r²SCAN run on Tm2CdGe2 in P4/mbm finished: absorption of a small sphere in water (400 to 700 nm) = 11 μm²/μm³, absorption of a small sphere in water (700 to 1350 nm) = 5.0 μm²/μm³
r²SCAN run on BrCl3Se2Sr4 in Cm, no. 8, on the lattice of Sr4Te2BrCl3 finished: static dielectric constant = 11
HSE06 run on zinc blende GaP, hydrogen–magnesium complex (H_{i}–Mg_{Ga}) finished: binding energy (positive if they attract) (Mg_Ga(-1) + H_i(+1) → Mg_Ga–H_i(0)) = 0.78 eV, binding energy (positive if they attract) (Mg_Ga(-1) + H_i(-1) → Mg_Ga–H_i(-2)) = -0.20 eV
PBEsol run on InN6Sc2Y3 in P3m1, no. 156 finished: lowest optical phonon at the zone centre (negative if imaginary) = 76.42 cm⁻¹
r²SCAN run on Ho6O12W in R-3, no. 148, at 600 K finished: lattice thermal conductivity = 2.3 W/(m K), isotopically pure lattice thermal conductivity = 2.3 W/(m K), lattice thermal conductivity in 100 nm grains = 1.9 W/(m K), lattice thermal diffusivity = 0.79 mm²/s, isochoric heat capacity = 2.93 MJ/(m³ K), heat capacity weighted anharmonic linewidth percent of frequency = 5.4
r²SCAN run on Ba5Pd2In in I4/mcm finished: magnetisation = 0.016 T, spin polarisation at Fermi level = 2 %
r2SCAN+rVV10 run on C8H7BrN2 in P21/c, no. 14 finished: electrons per atom (filled shells, Br 4p) = 5.0, band centre from the valence band top (filled shells, Br 4p) = -2.86 eV
PBEsol+D3(BJ) run on AlInTe3 in P21/c, no. 14, (001) surface, 11.1 Å film finished: surface electron affinity = 4.2 eV
r²SCAN run on PrScSi in I4/mmm, no. 139 finished: mean Bader charge (Pr) = 1.24 e, mean Bader charge (Sc) = 1.08 e, mean Bader charge (Si) = -2.25 e
r2SCAN+rVV10 run on HoS6Sb2Tl3 in C2/m, no. 12 (remark: 4f levels left out) finished: energy above hull = 26 meV/atom, density = 6.59 g/cm³, formation energy with spin-orbit coupling = -0.799 eV/atom
HSE06 run on PbSSeSn in R-3m, no. 166, (10-10) surface, 6.0 Å film (remark: doubtful: it includes the strain energy of another functional's geometry) finished: surface energy = 0.3 J/m²
r2SCAN+SOC run on AlCr3V4 in P4/mmm, no. 123 finished: orbital moments (spins along c, V) = -0.017 μB, orbital moments (spins along a, V) = -0.014 μB